With r2SCAN+U, we obtain for Magnéli phase V9O17 a V 3d orbital occupancy per atom of 3.0, a VBM-referenced center of mass of the occupied V 3d partial DOS of -3.75 eV, an O 2p orbital occupancy per atom of 4.9 and a VBM-referenced center of mass of the occupied O 2p partial DOS of -4.63 eV.
With r²SCAN, we obtain for MgTi2In4 [I4/mmm] a Ti 3d orbital occupancy per atom of 2.9, a DOS-weighted average of E − EF over occupied Ti 3d states of -1.44 eV, an In 5s orbital occupancy per atom of 1.2, a DOS-weighted average of E − EF over occupied In 5s states of -5.91 eV, an In 5p orbital occupancy per atom of 2.4 and a DOS-weighted average of E − EF over occupied In 5p states of -2.91 eV.
With r2SCAN+U, we obtain for inverse weberite MnVF5·2H2O a H 1s orbital occupancy per atom of 0.3, a VBM-referenced center of mass of the occupied H 1s partial DOS of -8.36 eV, a F 2p orbital occupancy per atom of 5.7 and a VBM-referenced center of mass of the occupied F 2p partial DOS of -4.94 eV.
Calculations on LaMgPd4Zn2 [R-3m] with r²SCAN yield a Zn 3d orbital occupancy per atom of 10 and a DOS-weighted average of E − EF over occupied Zn 3d states of -7.34 eV.
With r²SCAN, we obtain for PdCuAuAl [F-43m] an Al 3p orbital occupancy per atom of 2.5 and a DOS-weighted average of E − EF over occupied Al 3p states of -4.16 eV.
Calculations on double perovskite Ba2LuIrO6 with r²SCAN yield a Ba 5p orbital occupancy per atom of 5.9, a DOS-weighted average of E − EF over occupied Ba 5p states of -12.10 eV, a Lu 5d orbital occupancy per atom of 1.4, a DOS-weighted average of E − EF over occupied Lu 5d states of -3.94 eV, a Lu 4f orbital occupancy per atom of 14 and a DOS-weighted average of E − EF over occupied Lu 4f states of -3.13 eV.
With r²SCAN, we obtain for CaCu3Ge [Cmcm] a Cu 3d orbital occupancy per atom of 9.8, a DOS-weighted average of E − EF over occupied Cu 3d states of -3.04 eV, a Ge 4s orbital occupancy per atom of 1.6, a DOS-weighted average of E − EF over occupied Ge 4s states of -8.76 eV, a Ge 4p orbital occupancy per atom of 3.7 and a DOS-weighted average of E − EF over occupied Ge 4p states of -2.87 eV.
With r2SCAN+U, we obtain for PbCo2V2O8 [I41cd] a Pb 6s orbital occupancy per atom of 1.8, a VBM-referenced center of mass of the occupied Pb 6s partial DOS of -5.65 eV, a Pb 6p orbital occupancy per atom of 0.8, a VBM-referenced center of mass of the occupied Pb 6p partial DOS of -3.63 eV, a Co 3d orbital occupancy per atom of 7.1 and a VBM-referenced center of mass of the occupied Co 3d partial DOS of -2.59 eV.
With r2SCAN+rVV10, we obtain for C7H8CuIN2O2 [P-1] a N 2p orbital occupancy per atom of 3.6, a VBM-referenced center of mass of the occupied N 2p partial DOS of -5.96 eV, a H 1s orbital occupancy per atom of 0.6, a VBM-referenced center of mass of the occupied H 1s partial DOS of -7.17 eV, a Cu 3d orbital occupancy per atom of 9.8 and a VBM-referenced center of mass of the occupied Cu 3d partial DOS of -1.20 eV.
Calculations on Rb3PaPu2S6 [C2/m] with r2SCAN+rVV10 yield a Pu 5f orbital occupancy per atom of 5.5, a DOS-weighted average of E − EF over occupied Pu 5f states of -0.92 eV, a S 3p orbital occupancy per atom of 4.7 and a DOS-weighted average of E − EF over occupied S 3p states of -3.92 eV.
Calculations on LaPd2Ga3 [P6/mmm] with r²SCAN yield a Ga 4s orbital occupancy per atom of 1.0, a DOS-weighted average of E − EF over occupied Ga 4s states of -6.81 eV, a Ga 4p orbital occupancy per atom of 2.2 and a DOS-weighted average of E − EF over occupied Ga 4p states of -3.33 eV.
With r²SCAN, we obtain for La4Ru2Ag [Cc] an Ag 4d orbital occupancy per atom of 9.7 and a DOS-weighted average of E − EF over occupied Ag 4d states of -5.20 eV.
Calculations on ScCo2B2C [I4/mmm] with r²SCAN yield a Sc 3d orbital occupancy per atom of 1.7, a DOS-weighted average of E − EF over occupied Sc 3d states of -3.15 eV, a Co 3d orbital occupancy per atom of 7.8, a DOS-weighted average of E − EF over occupied Co 3d states of -2.26 eV, a B 2p orbital occupancy per atom of 2.7 and a DOS-weighted average of E − EF over occupied B 2p states of -4.64 eV.
With r2SCAN+U, we obtain for MgMnO2 [Fd-3m] a Mn 3d orbital occupancy per atom of 5.2, a VBM-referenced center of mass of the occupied Mn 3d partial DOS of -2.71 eV, an O 2p orbital occupancy per atom of 5.4 and a VBM-referenced center of mass of the occupied O 2p partial DOS of -3.76 eV.
Calculations on C12H12Br2CdN2 [C2/c] with r2SCAN+rVV10 yield a N 2p orbital occupancy per atom of 3.5, a VBM-referenced center of mass of the occupied N 2p partial DOS of -4.01 eV, a H 1s orbital occupancy per atom of 0.7, a VBM-referenced center of mass of the occupied H 1s partial DOS of -5.22 eV, a Cd 4d orbital occupancy per atom of 10 and a VBM-referenced center of mass of the occupied Cd 4d partial DOS of -6.52 eV.
Calculations on ScPuSe2 [R-3m] with r²SCAN yield a Sc 3d orbital occupancy per atom of 1.9, a DOS-weighted average of E − EF over occupied Sc 3d states of -3.30 eV, a Pu 6d orbital occupancy per atom of 2.2, a Pu 5f orbital occupancy per atom of 5.6, a DOS-weighted average of E − EF over occupied Pu 5f states of -1.01 eV and a Se 4p orbital occupancy per atom of 4.5.
Calculations on vergasovaite (Cu3MoO5(SO4)) with r2SCAN+U yield an O 2p orbital occupancy per atom of 4.9 and a VBM-referenced center of mass of the occupied O 2p partial DOS of -3.02 eV.
Calculations on Ba3Pt2Zn3 [Cmcm] with r²SCAN yield a Ba 5p orbital occupancy per atom of 6.0, a DOS-weighted average of E − EF over occupied Ba 5p states of -13.99 eV, a Pt 5d orbital occupancy per atom of 9.5, a DOS-weighted average of E − EF over occupied Pt 5d states of -2.95 eV, a Zn 3d orbital occupancy per atom of 10 and a DOS-weighted average of E − EF over occupied Zn 3d states of -7.45 eV.
Calculations on K3Ca2NpO6 [C2/m] with r2SCAN+U yield a K 3p orbital occupancy per atom of 5.9, a VBM-referenced center of mass of the occupied K 3p partial DOS of -13.74 eV, a Np 6d orbital occupancy per atom of 1.6, a VBM-referenced center of mass of the occupied Np 6d partial DOS of -3.64 eV, a Np 5f orbital occupancy per atom of 3.6 and a VBM-referenced center of mass of the occupied Np 5f partial DOS of -1.62 eV.
With r²SCAN, we obtain for CaNi2Al3 [P6/mmm] a Ni 3d orbital occupancy per atom of 9.0, a DOS-weighted average of E − EF over occupied Ni 3d states of -1.95 eV, an Al 3p orbital occupancy per atom of 2.6 and a DOS-weighted average of E − EF over occupied Al 3p states of -3.27 eV.
Calculations on BaRh3Ge2 [Imma] with r²SCAN yield a Ge 4p orbital occupancy per atom of 2.8 and a DOS-weighted average of E − EF over occupied Ge 4p states of -3.65 eV.
Calculations on YCr6P4 [P-6m2] with r²SCAN yield an Y 4d orbital occupancy per atom of 2.2, a Cr 3d orbital occupancy per atom of 5.1, a DOS-weighted average of E − EF over occupied Cr 3d states of -2.41 eV, a P 3p orbital occupancy per atom of 3.8 and a DOS-weighted average of E − EF over occupied P 3p states of -4.55 eV.
Calculations on Sc2W2C3 [C2/m] with r²SCAN yield a Sc 3d orbital occupancy per atom of 1.8, a DOS-weighted average of E − EF over occupied Sc 3d states of -2.84 eV, a W 5d orbital occupancy per atom of 4.8, a DOS-weighted average of E − EF over occupied W 5d states of -3.77 eV, a C 2p orbital occupancy per atom of 3.3 and a DOS-weighted average of E − EF over occupied C 2p states of -4.18 eV.
Calculations on Ti3Mn2Ga [P4/mmm] with r²SCAN yield a Ti 3d orbital occupancy per atom of 2.9, a DOS-weighted average of E − EF over occupied Ti 3d states of -1.78 eV, a Mn 3d orbital occupancy per atom of 6.0, a DOS-weighted average of E − EF over occupied Mn 3d states of -1.37 eV, a Ga 4s orbital occupancy per atom of 1.2 and a DOS-weighted average of E − EF over occupied Ga 4s states of -6.94 eV.
With r²SCAN, we obtain for Li3ZnGa [P21/m] a Zn 3d orbital occupancy per atom of 10, a DOS-weighted average of E − EF over occupied Zn 3d states of -7.32 eV, a Ga 4s orbital occupancy per atom of 1.3, a DOS-weighted average of E − EF over occupied Ga 4s states of -6.31 eV, a Ga 4p orbital occupancy per atom of 3.1 and a DOS-weighted average of E − EF over occupied Ga 4p states of -2.31 eV.
Calculations on AgNpBr6 [C2/m] with r2SCAN+rVV10 yield an Ag 4d orbital occupancy per atom of 9.7, a VBM-referenced center of mass of the occupied Ag 4d partial DOS of -3.43 eV, a Np 6d orbital occupancy per atom of 2.2, a Np 5f orbital occupancy per atom of 3.9, a VBM-referenced center of mass of the occupied Np 5f partial DOS of -0.86 eV and a Br 4p orbital occupancy per atom of 5.2.
Calculations on NaAcOBr2 [P4/nmm] with r2SCAN+rVV10 yield a Br 4p orbital occupancy per atom of 5.5 and a VBM-referenced center of mass of the occupied Br 4p partial DOS of -1.16 eV.
Calculations on K2MgMnBr6 [P21/c] with r2SCAN+U+rVV10 yield a K 3p orbital occupancy per atom of 6.0, a VBM-referenced center of mass of the occupied K 3p partial DOS of -11.86 eV, a Mn 3d orbital occupancy per atom of 5.2, a VBM-referenced center of mass of the occupied Mn 3d partial DOS of -3.01 eV, a Br 4p orbital occupancy per atom of 5.7 and a VBM-referenced center of mass of the occupied Br 4p partial DOS of -1.43 eV.
Calculations on K2PbCeS4 [P2/m] with r2SCAN+rVV10 yield a Ce 4f orbital occupancy per atom of 1.0, a VBM-referenced center of mass of the occupied Ce 4f partial DOS of -1.20 eV, a S 3p orbital occupancy per atom of 4.8 and a VBM-referenced center of mass of the occupied S 3p partial DOS of -1.88 eV.
Calculations on In3Zr3TiS8 [R-3m] with r²SCAN yield an In 5s orbital occupancy per atom of 1.7, a DOS-weighted average of E − EF over occupied In 5s states of -4.38 eV, an In 5p orbital occupancy per atom of 1.0, a Zr 4d orbital occupancy per atom of 2.8, a Ti 3d orbital occupancy per atom of 2.7 and a DOS-weighted average of E − EF over occupied Ti 3d states of -2.86 eV.
With r²SCAN, we obtain for Y2Sc [R3m] an Y 4d orbital occupancy per atom of 2.1, a DOS-weighted average of E − EF over occupied Y 4d states of -1.02 eV, a Sc 3d orbital occupancy per atom of 1.7 and a DOS-weighted average of E − EF over occupied Sc 3d states of -0.82 eV.
Calculations on CuCoMn4S8 [F-43m] with r²SCAN yield a Cu 3d orbital occupancy per atom of 9.6, a DOS-weighted average of E − EF over occupied Cu 3d states of -2.73 eV, a Co 3d orbital occupancy per atom of 7.5, a DOS-weighted average of E − EF over occupied Co 3d states of -2.71 eV, a Mn 3d orbital occupancy per atom of 5.2 and a DOS-weighted average of E − EF over occupied Mn 3d states of -3.66 eV.